{"compound": "BeLa2O5Sr", "space_group": "I4/mcm, no. 140", "method": "r2SCAN", "volume of the conventional unit cell [Å³]": 484.2, "number of formula units Z": 4, "volume per atom [Å³]": 13.45}
{"compound": "TiMoN2", "space_group": "P-3m1", "method": "PBEsol", "volume of the conventional unit cell (Z = 1) [Å³]": 38.45}
{"compound": "LiSbAs2", "space_group": "I-42d", "method": "PBEsol", "volume of the conventional unit cell [Å³]": 413.9, "number of formula units Z": 4}
{"compound": "C3Lu2N6", "space_group": "R-3c, no. 167", "method": "HSE06", "volume of the conventional unit cell (hexagonal axes) [Å³]": 1018, "number of formula units Z": 6}
{"compound": "P2Pt3", "space_group": "P6/mmm, no. 191", "method": "r2SCAN", "volume of the conventional unit cell [Å³]": 100.1, "number of atoms in the cell": 5}
{"compound": "Pb7S8Sn", "space_group": "P4/mmm, no. 123", "method": "PBEsol", "volume of the conventional unit cell [Å³]": 408.1, "number of atoms in the cell": 16, "volume per atom [Å³]": 25.51}
{"compound": "Y5Zr2BCl12", "space_group": "P-1", "method": "r2SCAN+rVV10", "volume of the conventional unit cell (20 atoms) [Å³]": 482.2}
{"compound": "pyrite-type palladium pernitride", "method": "r2SCAN", "volume of the conventional unit cell [Å³]": 127.3, "number of formula units Z": 4}
{"compound": "GeSb2Se4", "space_group": "I-4m2", "method": "rVV10", "volume of the conventional unit cell (14 atoms) [Å³]": 385.0}
{"compound": "ordered Cs2ZnSn0.5Si0.5", "space_group": "Amm2, no. 38", "method": "HSE06", "volume of the conventional unit cell (16 atoms) [Å³]": 671.1}
{"compound": "C5Si2Ta2Ti", "space_group": "P3m1, no. 156", "method": "rVV10", "volume of the conventional unit cell (Z = 1) [Å³]": 127.4}
{"compound": "FeScZr2", "space_group": "Pnma, no. 62", "method": "r2SCAN", "volume of the conventional unit cell (16 atoms) [Å³]": 327.0}
{"compound": "cubic BaSnO3", "space_group": "Pm-3m", "method": "MACE-MPA-0 (machine-learned potential)", "volume of the conventional unit cell (5 atoms) [Å³]": 73.25, "volume per atom [Å³]": 14.65}
{"compound": "wolframite InTaO4", "space_group": "P2/c", "method": "RPBE", "volume of the conventional unit cell (12 atoms) [Å³]": 153.4}
{"compound": "BiCl6Cs2Rb", "space_group": "Fm-3m, no. 225", "method": "r2SCAN+rVV10", "volume of the conventional unit cell (Z = 4) [Å³]": 1498}
{"compound": "PdTiZr", "space_group": "Amm2, no. 38", "method": "r2SCAN", "volume of the conventional unit cell (24 atoms) [Å³]": 433.9, "volume per atom [Å³]": 18.08}
{"compound": "AgAuCd6", "space_group": "R-3m, no. 166", "method": "PBE", "volume of the conventional unit cell (hexagonal axes, 24 atoms) [Å³]": 498.4, "volume per atom [Å³]": 20.77}
{"compound": "FeMoS4W2", "space_group": "P-1, no. 2", "method": "MACE-MPA-0 (machine-learned potential)", "volume of the conventional unit cell [Å³]": 270.0, "number of atoms in the cell": 16, "volume per atom [Å³]": 16.87}
{"compound": "BiI6InNa2", "space_group": "R3, no. 146", "method": "PBEsol", "volume of the conventional unit cell (hexagonal axes) [Å³]": 1212, "number of atoms in the cell": 30}
{"compound": "Tl3TaS4", "space_group": "R3c", "method": "PBE", "volume of the conventional unit cell (hexagonal axes) [Å³]": 1750, "number of formula units Z": 6, "volume per atom [Å³]": 36.46}
{"compound": "As15Hg8Pd", "space_group": "P1, no. 1", "method": "r2SCAN+rVV10", "volume of the conventional unit cell (Z = 1) [Å³]": 597.4}
{"compound": "TiV5Mo2", "space_group": "I4/mmm", "method": "PBEsol", "volume of the conventional unit cell [Å³]": 222.0, "number of atoms in the cell": 16}
{"compound": "RbKSn2O3", "space_group": "R-3m", "method": "SCAN", "volume of the conventional unit cell (hexagonal axes, Z = 3) [Å³]": 464.0, "volume per atom [Å³]": 22.10}
{"compound": "Mn6Ta7", "space_group": "R-3m, no. 166", "method": "r2SCAN", "volume of the conventional unit cell (hexagonal axes) [Å³]": 599.4, "number of formula units Z": 3}